First-principles data

compound; symmetry; method; result
Al3Se2; R-3m; LDA; "unit-cell volume (hexagonal axes) 285.7 Å³; number of formula units Z 3"
orthorhombic Pr₄SbSe₃; Cmmm; r2SCAN+rVV10; unit-cell volume (Z = 2) 457.1 Å³